1. Li3Cu2Ga5Se10 in C222, No. 21: r2SCAN+rVV10 cell volume (Z = 2) 889.2 Å³
2. HfZrP2 in P-3m1, No. 164: r2SCAN meta-GGA cell volume (8 atoms) 146.7 Å³
3. AlBN2 in P-3m1, No. 164: optB86b-vdW cell volume 85.94 Å³, number of formula units Z 2, volume per atom 10.74 Å³
4. BaY in Cmmm: r2SCAN+D3(BJ) cell volume (Z = 2) 168.6 Å³, volume per atom 42.16 Å³
5. Li2HfWS6 in R3, No. 146: PET-MAD-S 1.6 (machine-learned potential) cell volume (hexagonal axes, Z = 3) 577.5 Å³
6. lorandite (TlAsS2): r2SCAN+rVV10 cell volume 824.0 Å³, number of formula units Z 8, volume per atom 25.75 Å³
7. PbSi6C3Ge4 in Cm, No. 8: DFT (PBEsol) cell volume (28 atoms) 459.3 Å³
8. In4AsP3 in Pmn2_1, No. 31: r2SCAN+rVV10 cell volume 417.8 Å³, number of formula units Z 2, volume per atom 26.11 Å³
9. W4CuAl5 in P4/mmm, No. 123: DFT (PBEsol) cell volume (10 atoms) 149.3 Å³, volume per atom 14.93 Å³
10. YSc3O6 in Ia-3, No. 206: r2SCAN meta-GGA cell volume (80 atoms) 1010 Å³
11. BaSr2MgSi2O8 in P-3m1, No. 164: r2SCAN meta-GGA cell volume (14 atoms) 183.6 Å³
12. BiIn28Ga3O48 in P-1, No. 2: r2SCAN meta-GGA cell volume (Z = 1) 1031 Å³
13. rutile germanium dioxide in P4_2/mnm, No. 136: DFT-LDA cell volume (6 atoms) 56.37 Å³
14. TaCo6Ag5 in Cmmm: DFT (PBEsol) cell volume (24 atoms) 323.8 Å³
15. GaAlAs2 in Cm, No. 8: DFT (PBEsol) cell volume 367.9 Å³, number of formula units Z 4
16. BaGdO2 in C2/m: PET-OMat-S (machine-learned potential) cell volume 143.1 Å³, number of formula units Z 2